Computed values

compound, symmetry, case, theory, result
CsFe2S3, #63, T = 600 K, r2SCAN+rVV10, "lattice thermal conductivity along the a axis within a single 100 nm grain 0.46 W/m·K; single-grain lattice thermal conductivity κ_l (b axis, 100 nm grain) 0.32 W/m·K; lattice thermal conductivity along the c axis within a single 100 nm grain 2.0 W/m·K"
BaSc2S4, #63, T = 300 K, r²SCAN, frequency at which the normalised accumulated lattice thermal conductivity reaches 50% 56 cm⁻¹; frequency at which the normalised accumulated lattice thermal conductivity reaches 90% 196 cm⁻¹
Co2B (dicobalt boride), #140, -, r²SCAN, "average linear thermal expansion coefficient at room temperature 9.5 ppm/°C; mean CLTE, 300 K to 1000 K 10.7 ppm/°C; full-QHA average linear expansion coefficient α at room temperature 10.1 ppm/°C; thermal expansivity due to electrons -0.1 ppm/°C; mode-averaged Grüneisen parameter ⟨γ⟩ at room temperature 1.91; isochoric temperature derivative of pressure at room temperature 7.7 MPa/K"
CrMo2Te6, C2/m, -, r2SCAN+rVV10, n(Cr 3d) per atom summed over filled states 4.9; occupied Cr 3d band centre relative to E_F -1.97 eV; n(Mo 4d) per atom summed over filled states 5.4; occupied Mo 4d band centre relative to E_F -2.55 eV; n(Te 5s) per atom summed over filled states 1.8; occupied Te 5s band centre relative to E_F -11.35 eV